Calculated properties

At the LDA level, Lu2Rh2Sb in Immm (in the unit cell of La2Rh2Sb) shows a DOS within ~0.2 eV of EF of 0.526 states/eV per atom. According to TPSS, hexagonal yttrium disilicide (ε = +1.6% along [0001], all other strain components zero) has a DOS within ~0.2 eV of EF of 0.570 states/eV per atom and a mean Fermi velocity ⟨vF⟩ of 7.173 10⁵ m/s. According to r²SCAN, Ni2Al3 in I4/mmm (-2.4% uniaxial strain along [100]) has a DOS within ~0.2 eV of EF of 0.246 states/eV per atom, a strain energy per atom of 1.409 meV per atom and a uniaxial stress σ (positive in tension) of -1.534 GPa. At the SOGGA level, IrPdSi in F-43m shows a DOS within ~0.2 eV of EF of 0.343 states/eV per atom, a mean Fermi velocity ⟨vF⟩ of 8.695 10⁵ m/s, a shear modulus (VRH average) of 88.57 GPa, a Hill-averaged Young's modulus of 236.7 GPa, a stiffness matrix element C11 of 431.4 GPa and a stiffness matrix element C12 of 145.7 GPa. At the LDA level, MgTiNi2 in Fm-3m (on the lattice of MgZrNi2) shows a DOS within ~0.2 eV of EF of 0.866 states/eV per atom, a mean Fermi velocity ⟨vF⟩ of 3.728 10⁵ m/s and a highest spin moment of any atom of 0.000 Bohr magnetons. According to r²SCAN, Ca3YPt4 in I4/mmm (+1.5% [001] uniaxial strain) has a DOS within ~0.2 eV of EF of 0.302 states/eV per atom, a strain energy per atom of 1.478 meV per atom and a uniaxial stress σ (positive in tension) of 1.433 GPa. According to r²SCAN, ZrNbV4 in F-43m (+1% uniaxial strain along [111]) has a DOS within ~0.2 eV of EF of 1.801 states/eV per atom, a strain energy per atom of -0.099 meV per atom and a uniaxial stress σ (positive in tension) of -0.090 GPa. According to OFR2, Ni3Au2AgSn2 in Amm2 has a DOS within ~0.2 eV of EF of 0.615 states/eV per atom. According to rVV10, a sheet of NiTe (two layers, turned 180°, Te over Ni) has a DOS within ~0.2 eV of EF of 0.898 states/eV per atom and a bilayer E_bind per unit area of 0.556 J/m2. At the optPBE-vdW level, IrCuZnGa in I-4m2 shows a DOS within ~0.2 eV of EF of 0.331 states/eV per atom and a mean Fermi velocity ⟨vF⟩ of 7.000 10⁵ m/s. According to PBEsol, MnP-type molybdenum monoarsenide (sheared by +2.25% between the [001] and [010] axes) has a DOS within ~0.2 eV of EF of 0.582 states/eV per atom, a strain energy per atom of 1.900 meV per atom and a shear stress τ of 1.591 GPa. At the r²SCAN level, BaFe3O4 in Cmmm shows a DOS within ~0.2 eV of EF of 0.380 states/eV per atom, a spin polarization near the Fermi level of -26.36 % and a highest spin moment of any atom of 3.279 Bohr magnetons. At the HSE03 level, the (1 0 1) surface plane of Pd4Bi3 in I4/mmm (10.4 Å slab) shows a DOS within ~0.2 eV of EF of 0.382 states/eV per atom. According to r²SCAN, the (1 0 0) surface plane of Au2CuIn in I4/mmm (6.3 Å slab) has a DOS within ~0.2 eV of EF of 0.311 states/eV per atom. At the HSE06 level, MnP-type WP in Pnma (+4.5% biaxial strain in the (001) plane, other dimensions held) shows a DOS within ~0.2 eV of EF of 0.320 states/eV per atom, a strain energy per atom of 80.20 meV per atom and a ⟨σ∥⟩ (tension positive) of 17.78 GPa. At the HSE06 level, AlLaZnIn2 in I-4m2 (in the unit cell of MgLaZnIn2) shows a DOS within ~0.2 eV of EF of 0.366 states/eV per atom. At the optB88-vdW level, MgSnBi2 in P4/mmm shows a DOS within ~0.2 eV of EF of 0.525 states/eV per atom and a mean Fermi velocity ⟨vF⟩ of 8.682 10⁵ m/s. According to LDA, NbS in P63/mmc (started as wurtzite) (remark: doubtful) has a DOS within ~0.2 eV of EF of 1.057 states/eV per atom. According to PBEsol, MnSnAl in P42/mmc (in the unit cell of MnGaAl) has a DOS within ~0.2 eV of EF of 0.599 states/eV per atom, a spin polarization near the Fermi level of 14.19 % and a highest spin moment of any atom of 1.282 Bohr magnetons. According to r²SCAN, CaMgCu in P-62m has a DOS within ~0.2 eV of EF of 0.570 states/eV per atom. At the r²SCAN level, AlBNP in Pmm2 (-3% biaxial strain in the (010) plane) shows a DOS within ~0.2 eV of EF of 0.149 states/eV per atom and a ⟨σ∥⟩ (tension positive) of -6.557 GPa. According to r²SCAN, ZnSnBi2 in I-42d (+0.75% [001] uniaxial strain) has a DOS within ~0.2 eV of EF of 0.057 states/eV per atom, a strain energy per atom of 0.219 meV per atom and a uniaxial stress σ (positive in tension) of 0.275 GPa. According to HSE06, TiFe4Ir in F-43m (+2.4% [001] uniaxial strain) (remark: doubtful) has a DOS within ~0.2 eV of EF of 0.484 states/eV per atom, a spin polarization near the Fermi level of -27.16 % and a highest spin moment of any atom of 2.815 Bohr magnetons. At the PBEsol level, the (1 1 0) surface plane of NaCl-type neptunium monotelluride (8.6 Å slab) shows a DOS within ~0.2 eV of EF of 4.295 states/eV per atom and a highest spin moment of any atom of 4.053 Bohr magnetons.